KMoNbO$_6$ (space group No. 9) / r²SCAN+rVV10 / density: 3.80 g/cm³ / energy relative to competing phases: 19 meV per atom / cohesive energy: 5.91 eV atom⁻¹
non-crystalline hafnium aluminum lanthanum oxynitride (Al/(Hf+Al+La) = 0.05, La/(Hf+Al+La) = 0.05, N/(N+O) = 0.5) / r²SCAN+rVV10 (remark: a learned potential made the glass) / density: 9.61 g/cm³
TiRu2RhAl2 (space group P4mm) / r2SCAN / density: 8.220 g/cm³ / mean distance to the closest neighbouring atom: 2.586 Å / a: 3.024 Å / unit cell dimension c: 8.988 Å / average of the 14 shortest interatomic distances from the Ti site: 2.801 Å
Cu$_{13}$Pd$_3$ (space group No. 38) / r2SCAN / density: 9.77 g/cm³ / energy relative to competing phases: 13 meV per atom / cohesive energy: 4.00 eV atom⁻¹ / N(E$_F$): 0.29 per eV per atom
Fe$_5$Ga (space group No. 12) / r2SCAN / density: 8.07 g/cm³ / energy relative to competing phases: -5 meV per atom / cohesive energy: 4.45 eV atom⁻¹ / N(E$_F$): 0.47 per eV per atom
CoMnF6 (space group P-1) / r²SCAN+U / density: 3.99 g/cm³ / energy relative to competing phases: 20 meV per atom
non-crystalline silicon magnesium oxynitride (Mg/(Si+Mg) = 0.42, N/(N+O) = 0.41) / r²SCAN+rVV10 (remark: a learned potential made the glass) / density: 2.889 g/cm³ / E-modulus: 145.011 GPa / average cation coordination number: 4.285 / mean bond length: 1.866 Å / formation energy per atom (E$_{form}$): -2.174 eV atom⁻¹
FeRuIrGe (space group F-43m) / r2SCAN / density: 12.9 g/cm³
Ca$_3$O$_5$Zr (space group No. 12) / r²SCAN+rVV10 / density: 3.64 g/cm³ / energy relative to competing phases: 68 meV per atom / cohesive energy: 6.41 eV atom⁻¹
amorphous In62Sn24W14 oxide / r²SCAN+rVV10 (remark: a learned potential made the glass) / density: 6.92 g/cm³
a-Zr$_{0.59}$Ta$_{0.36}$W$_{0.05}$ / r2SCAN (remark: a learned potential made the glass) / density: 10.064 g/cm³ / mean coordination number (MCN): 12.516 / mean bond length: 3.119 Å / formation energy per atom (E$_{form}$): 0.183 eV atom⁻¹
AlCsPt$_2$ (space group No. 122) / r2SCAN / density: 8.35 g/cm³ / energy relative to competing phases: 576 meV per atom / cohesive energy: 4.00 eV atom⁻¹
Mg$_4$ScSr (space group No. 216), under uniaxial strain of +1.6% in the [110] direction / r2SCAN / density: 2.338 g/cm³ / mean distance to the closest neighbouring atom: 3.205 Å / minimum distance from Sc to its nearest neighbors: 3.543 Å / longest Sc bond length in the first coordination shell: 3.773 Å / avg. transverse strain ε$_T$: -0.345 %
B$_8$CrMn (space group No. 10) / r2SCAN / density: 4.42 g/cm³ / energy relative to competing phases: 0 meV per atom / cohesive energy: 5.85 eV atom⁻¹ / N(E$_F$): 0.09 per eV per atom
Cs$_4$KNiO$_4$ (space group No. 14) / r²SCAN+U / density: 4.45 g/cm³ / energy relative to competing phases: 16 meV per atom
non-crystalline In$_{0.18}$As$_{0.44}$S$_{0.38}$ / r²SCAN+rVV10 (remark: a learned potential made the glass) / density: 4.379 g/cm³ / E-modulus: 32.283 GPa / mean coordination number (MCN): 3.233 / mean bond length: 2.509 Å / formation energy per atom (E$_{form}$): -0.222 eV atom⁻¹
SrSn6 (space group R-3m) / r²SCAN+rVV10 / density: 5.49 g/cm³ / energy relative to competing phases: 39 meV per atom / cohesive energy: 3.48 eV atom⁻¹ / N(E$_F$): 0.05 per eV per atom
CaGeO$_6$Se (space group No. 188) / r2SCAN / density: 4.55 g/cm³ / energy relative to competing phases: 90 meV per atom / cohesive energy: 4.56 eV atom⁻¹
Al$_2$O$_2$Y$_5$ (space group No. 74) / PBEsol / density: 4.42 g/cm³ / energy relative to competing phases: 122 meV per atom / N(E$_F$): 0.50 per eV per atom
O$_{10}$SrV$_4$ (space group No. 2) / r²SCAN+U / density: 3.89 g/cm³ / energy relative to competing phases: -8 meV per atom
orthorhombic Bi$_5$IO$_7$ / r2SCAN / density: 8.18 g/cm³ / energy relative to competing phases: -9 meV per atom / cohesive energy: 3.77 eV atom⁻¹
ScCu3 (space group Pmmn) / r2SCAN / density: 7.05 g/cm³ / energy relative to competing phases: 35 meV per atom / cohesive energy: 4.12 eV atom⁻¹ / N(E$_F$): 0.42 per eV per atom
Al$_3$CN$_3$Nb (space group No. 156) / r2SCAN / density: 5.015 g/cm³ / mean distance to the closest neighbouring atom: 2.083 Å / a: 2.911 Å / unit cell dimension c: 10.28 Å / average of the 6 shortest interatomic distances from the Al site: 2.087 Å
Bi$_2$HgSn (space group No. 59) / r²SCAN+rVV10 / density: 10.53 g/cm³ / energy relative to competing phases: 95 meV per atom / cohesive energy: 2.23 eV atom⁻¹ / N(E$_F$): 0.43 per eV per atom
BiHf$_2$InO$_8$ (space group No. 3) / PBEsol / density: 8.88 g/cm³ / energy relative to competing phases: 57 meV per atom
a-Fe$_{0.7}$B$_{0.06}$P$_{0.17}$C$_{0.07}$ / r2SCAN (remark: a learned potential made the glass) / density: 6.96 g/cm³
CoRhBi (space group Cmcm), no spin / r²SCAN+rVV10 / density: 12.33 g/cm³ / cohesive energy: 4.09 eV atom⁻¹ / N(E$_F$): 1.012 per eV per atom
SiS2 (space group P21/c) / r²SCAN+rVV10 / density: 2.23 g/cm³ / energy relative to competing phases: -460 meV per atom / cohesive energy: 4.41 eV atom⁻¹; vs experiment: SiS2 (Ibam): cohesive energy = 4.21 eV per atom (heats of formation); SiS2 (orthorhombic, Ibam): density = 2.04 g/cm³
AgZnGaSe3 (space group Cc) / r2SCAN / density: 5.50 g/cm³ / energy relative to competing phases: 19 meV per atom / cohesive energy: 3.09 eV atom⁻¹
CsGe$_2$Pt$_2$ (space group No. 74) / r2SCAN / density: 8.48 g/cm³ / energy relative to competing phases: -46 meV per atom / cohesive energy: 4.48 eV atom⁻¹ / N(E$_F$): 0.23 per eV per atom
C$_3$Pd$_2$Ta$_4$ (space group No. 164) / r2SCAN / density: 13.74 g/cm³ / energy relative to competing phases: 68 meV per atom / cohesive energy: 7.52 eV atom⁻¹ / N(E$_F$): 0.39 per eV per atom
AsSnSr (space group No. 129) / PBEsol / density: 5.33 g/cm³ / energy relative to competing phases: -2 meV per atom / N(E$_F$): 0.30 per eV per atom